Simulation summary

Within DFT-r2SCAN, Li$_{3}$CuAl$_{2}$O$_{6}$ (C2/m, monoclinic) is found to have a distance to the next valence band of its spin of 0.00 eV.
Na2USb2S6 (C2/m) was studied in r2SCAN+rVV10, where its distance to the next valence band of its spin equals 0.10 eV.
TlGdMnS3 (Cmcm) was studied in r2SCAN+rVV10, where its distance to the next valence band of its spin equals 0.13 eV.
K3CaMn2Br9 (P-3m1) was studied in r2SCAN+U+rVV10, where its distance to the next valence band of its spin equals 0.00 eV.
KFe(SO$_{5}$)(SO$_{4}$) (P2$_{1}$/m, monoclinic) was studied in r2SCAN+U, where its distance to the next valence band of its spin equals 0.14 eV.
NiCo$_{3}$O$_{8}$ (C2/m, monoclinic) was studied in r2SCAN+U, where its distance to the next valence band of its spin equals 0.00 eV.
Within r2SCAN+U, Li2NiGaO4 (P2/m) is found to have a distance to the next valence band of its spin of 0.62 eV and a distance to the valence top of the other spin of 0.61 eV.
Na$_{3}$AgPu$_{2}$Se$_{6}$ (C2/m, monoclinic) was studied in r2SCAN+rVV10, where its distance to the next valence band of its spin equals 0.19 eV.
Within DFT-r2SCAN, LiBaPuO$_{3}$ (P2$_{1}$/m, monoclinic) is found to have a distance to the next valence band of its spin of 0.02 eV.
Zn$_{2}$GaCr$_{3}$Se$_{8}$ (R$\bar{3}$m, rhombohedral) was studied in DFT-r2SCAN, where its distance to the next valence band of its spin equals 0.00 eV.
Within DFT-r2SCAN, MgMnScS$_{4}$ (C2/c, monoclinic) is found to have a distance to the next valence band of its spin of 0.42 eV.
Within r2SCAN+rVV10, CuInNpSe$_{3}$ (Cmcm, orthorhombic) is found to have a distance to the next valence band of its spin of 0.31 eV.
Within r2SCAN+rVV10, CeHBr$_{2}$ (P6$_{3}$/mmc, hexagonal) is found to have a distance to the next valence band of its spin of 0.00 eV.
CrAmTeO6 (P-31c) was studied in r2SCAN+U, where its distance to the next valence band of its spin equals 0.00 eV.
Within r2SCAN+U, MgCoSn$_{2}$V$_{3}$(PO$_{4}$)$_{6}$ (P1, triclinic) is found to have a distance to the next valence band of its spin of 0.02 eV and a distance to the valence top of the other spin of 1.21 eV.
KFe(CO$_{3}$)$_{2}$ (R$\bar{3}$, rhombohedral) was studied in r2SCAN+U, where its distance to the next valence band of its spin equals 0.06 eV.
Within r2SCAN+rVV10, Rb$_{2}$CePuS$_{4}$ (P2/m, monoclinic) is found to have a distance to the next valence band of its spin of 2.14 eV and a distance to the valence top of the other spin of 0.54 eV.
K$_{2}$LaPuO$_{4}$ (P2/m, monoclinic) was studied in DFT-r2SCAN, where its distance to the next valence band of its spin equals 0.00 eV.
Within r2SCAN+U, Bi$_{2}$MnTiO$_{6}$ (Pm, monoclinic) is found to have a distance to the next valence band of its spin of 0.00 eV.
Within DFT-r2SCAN, double perovskite NaSm$_{2}$IrO$_{6}$ is found to have a distance to the next valence band of its spin of 0.00 eV.
Within DFT-r2SCAN, Ca2RuIrO6 (C2/m) is found to have a distance to the next valence band of its spin of 0.25 eV.